Simulation summary

r2SCAN run on Ga₂IrRhLa (P4/nmm) finished: stiffness matrix element C11 = 185 GPa, stiffness matrix element C12 = 105 GPa, stiffness matrix element C13 = 114 GPa, stiffness matrix element C33 = 191 GPa, stiffness matrix element C44 = 31.4 GPa, stiffness matrix element C66 = 32.8 GPa
r2SCAN run on PdLaCa₂Ba (P4/mmm) finished: V_zz at the Pd nucleus = 18.2 ×10²¹ V/m², Pd quadrupolar asymmetry parameter η_Q = 0.00, magnitude of C_Q(Pd) = 290 MHz, max. NQR freq. (Pd) = 87.1 MHz
r²SCAN with hybrid band edges run on Y₀.₈Zr₀.₂O₁.₁₆N₀.₂₉/4H-SiC interface (remark: a learned potential made the glass) finished: valence band offset (barrier for holes) = 1.116 eV
r2SCAN run on Sc₄SbAsSe₂ (P2/m) finished: cell volume per atom = 21.7 Å3/atom
PBEsol run on Zn₃BeS₄ (R3m), +1.6% uniaxial deformation along [11̄00] finished: lowest ω_opt(Γ) (< 0 if imaginary) = 58.74 cm-1, mean high-frequency relative permittivity = 5.892, n_∞ (orientational average) = 2.427
r2SCAN run on Y₄As₃Se (I4/mmm) finished: centre of gravity of the occupied Se 4p states with respect to the Fermi energy = -4.84 eV
r2SCAN run on LaNi3Pt2 (Cmmm) finished: stiffness matrix element C44 = 74.3 GPa, stiffness matrix element C55 = 66.4 GPa, stiffness matrix element C66 = 61.3 GPa
optB86b-vdW run on Bi3Se4 (R-3m) finished: net magnetic moment μ = 0.00 Bohr magnetons per atom
HSE06 run on Pb₂Tl₂TeO₆ (C2/m) finished: computed electronic band gap = 2.60 eV
r2SCAN run on phenacite-type Ge₃N₄, at 600 kelvin finished: κ_lat = 28 W/mK, k_L (no isotope scattering) = 30 W/mK, lattice thermal conductivity at a grain size of 100 nm = 18 W/mK, thermal diffusivity due to phonons = 9.6 mm²/s, isochoric volumetric heat capacity = 2.94 MJ/(m³ K), heat-capacity-weighted anharmonic linewidth (% of frequency) = 0.56
MS-B86bl run on NbRb₂Br₆ (C2/m) finished: electronic density of states near the Fermi level (within about 0.2 eV) = 1.146 states/eV per atom
r²SCAN+U run on Co₅Ba₅O₁₃F (Cc) finished: density of states effective mass for electrons = 3.8 m_0, N_c at 300 K = 1.9e+20 cm^-3, energy difference from the first conduction band to the next with the same spin = 0.20 eV, effective mass (holes) = 19 m_0, m*_DOS,h = 6.8 m_0, effective valence band density of states (300 K) = 4.4e+20 cm^-3
r2SCAN run on delafossite AgLuO₂ finished: shear modulus μ = 33.6 GPa, Young's modulus = 92.4 GPa, Poisson's ratio σ = 0.37, mass per unit volume = 8.38 g cm⁻³, inverse volume compressibility = 120 GPa, A^U = 6.4
r2SCAN run on AuSbO₄ (C2/c) finished: bulk modulus = 40 GPa
r2SCAN run on Sn₂FeLa (P1̄) (remark: metallic, and in good metals electrons carry most of the heat) finished: Pugh ratio (K/G) = 2.33, P-wave velocity V_P = 3.84 km s⁻¹, shear-wave speed c_s = 2.01 km s⁻¹, v_m = 2.25 km s⁻¹, Debye temperature T_D = 229 K, minimum lattice thermal conductivity = 0.51 W/mK
r²SCAN+U run on Fe₄CoZnO₈ (R3m), temperature: 300, grain: 50 (remark: without scattering by spins) finished: maximum directional κ_L at 300 K from the r2SCAN+U phonon Boltzmann transport equation = 16.33 W/mK, average κ_L at 300 K without isotope scattering (r2SCAN+U, phonon BTE) = 16.34 W/mK, BTE-calculated LTC along the a axis at 300 K using r2SCAN+U = 16.33 W/mK, b-axis κ_L at 300 K from the phonon BTE with r2SCAN+U = 16.33 W/mK, c-axis lattice thermal conductivity at 300 K from the Boltzmann transport equation with r2SCAN+U = 16.02 W/mK